{"compound": "F", "space_group": "#166", "system": "at 3 GPa", "method": "BLYP+D3", "lowest optical phonon at the zone centre (negative if imaginary) [cm⁻¹]": 96.00}
{"compound": "Y5Ge3O", "space_group": "#193", "system": "(11-22) surface plane, Y2Ge termination above 2 Ge", "method": "r2SCAN", "outer atoms move out from slab middle (Y) [Å]": -0.44, "outer atoms move out from slab middle (Ge) [Å]": -0.30}
{"compound": "Sc12NbC7", "space_group": "#148", "method": "r2SCAN", "unscreened plasma energy of free electrons [eV]": 1.56, "lowest plasmon [eV]": 13.14, "sunlight absorbed by an opaque piece [%]": 56, "daylight through a 10 nm film [%]": 38, "width of hyperbolic range [eV]": 0.00, "mean interband ε2 from 800 to 2500 nm": 20}
{"compound": "KCa4(BO3)3", "space_group": "Ama2", "system": "interstitial H, in the growth that favours it most", "method": "r2SCAN with HSE06 band edges", "formation energy with Fermi level in mid gap [eV]": 1.35}